First-principles data

When GaAlO3 (R32) is calculated with r²SCAN (remark: the crystal is unstable), the energy given off in reacting with ice is 0.51 eV per molecule.